[r2SCAN+U] Li2CdNiF6 [R3]: in-plane electron effective mass m*ab = 0.59 m0, electron effective mass along [001] = 0.57 m0